Ba3SrV2O8 (space group Amm2)
functional: SevenNet-0 (machine-learned potential)
cell volume V: 431.9 Å³
number of formula units Z: 2

Mg3RuRh2In3 (space group P-62m)
functional: DFT-r2SCAN
unit cell volume: 160.5 Å³
number of formula units Z: 1
volume per atom: 17.83 Å³

LaNiAl2 (space group Cmcm)
functional: DFT-r2SCAN
volume of the conventional unit cell (Z = 4): 317.5 Å³

SnGe2 (space group Imm2)
functional: DFT-r2SCAN
unit cell volume: 320.5 Å³
number of formula units Z: 4

PtAu15 (space group P-6m2)
functional: EAM (force field)
cell volume V (Z = 1): 270.7 Å³

PdInSb (space group Fmmm)
functional: DFT-PBEsol
unit cell volume: 494.5 Å³
number of formula units Z: 8

Li2SrTaNbO7 (space group I4mm)
functional: MACE-MPA-0 (machine-learned potential)
cell volume (24 atoms): 298.0 Å³

NbSe (space group P63/mmc)
functional: DFT-HSE06
volume of the unit cell (Z = 2): 69.29 Å³

hcp elemental ruthenium (space group P63/mmc)
functional: MACE-MPA-0 (machine-learned potential)
unit cell volume: 27.73 Å³
number of atoms in the cell: 2

Zr4SbC2As (space group P-6m2)
functional: DFT (LDA)
unit cell volume: 131.2 Å³
number of atoms in the cell: 8

LiGdHg7Zn7Se8S8 (space group Cm)
functional: r2SCAN+rVV10
volume of the unit cell (Z = 2): 1549 Å³

Sr2Ag2PtO2Se2 (space group I4/mmm)
functional: DFT-r2SCAN
unit cell volume (18 atoms): 345.5 Å³

Hf3ZrN (space group Cm)
functional: DFT-r2SCAN
unit cell volume (Z = 2): 186.3 Å³

Zr2InC MAX phase (space group P63/mmc)
functional: optB88-vdW
volume of the conventional unit cell: 147.4 Å³
number of atoms in the cell: 8

AlScIn2N4 (space group R-3m)
functional: DFT-PBEsol
unit cell volume (hexagonal axes): 268.4 Å³
number of atoms in the cell: 24
volume per atom: 11.18 Å³

BaReN3 (space group C2/c)
functional: DFT-r2SCAN
cell volume V (40 atoms): 754.4 Å³

HfSnC2 (space group P3m1)
functional: PET-OMat-S (machine-learned potential)
unit cell volume: 194.6 Å³
number of formula units Z: 3

SrCaSeS (space group P4mm)
functional: DFT-r2SCAN
unit cell volume: 216.3 Å³
number of formula units Z: 2

Nd2NiO4 (space group I4/mmm)
functional: rigid-ion Morse (force field)
remark: not the ground state
cell volume V: 189.2 Å³
number of formula units Z: 2

trigonal Te (space group P3121)
functional: PET-MAD-S 1.6+D3(BJ) (machine-learned potential)
volume of the conventional unit cell (3 atoms): 104.7 Å³

BaCaGeBi (space group Pmmm)
functional: PET-OMAD-S (machine-learned potential)
unit cell volume (4 atoms): 121.3 Å³

W2MoN3 (space group P-6m2)
functional: DFT (LDA)
volume of the unit cell: 59.25 Å³
number of formula units Z: 1
volume per atom: 9.875 Å³

C4H8N2O2Se (space group P-1)
functional: r2SCAN+D3(BJ)
cell volume V: 326.7 Å³
number of atoms in the cell: 34
volume per atom: 9.608 Å³

Nb3VS10 (space group Pm)
functional: rVV10
cell volume V (Z = 1): 322.8 Å³
volume per atom: 23.06 Å³